r2SCAN + SOC gives hole carriers in monoclinic Ba5SrO6 (barium strontium oxide) (C2/m) a Seebeck coefficient at 900 K (doping 1e+18 per cm³) of 826 μV/K, a Seebeck coefficient at 900 K (doping 1e+19 per cm³) of 628 μV/K, a Seebeck coefficient at 900 K (doping 1e+20 per cm³) of 430 μV/K and a Seebeck coefficient at 900 K (doping 1e+21 per cm³) of 236 μV/K.
HSE06 + SOC predicts that hole carriers in triclinic B1 La3 O3 S3 (P-1) has a Seebeck coefficient at 900 K (doping 1e+18 per cm³) of 689 μV/K, a Seebeck coefficient at 900 K (doping 1e+19 per cm³) of 491 μV/K, a Seebeck coefficient at 900 K (doping 1e+20 per cm³) of 297 μV/K and a Seebeck coefficient at 900 K (doping 1e+21 per cm³) of 129 μV/K.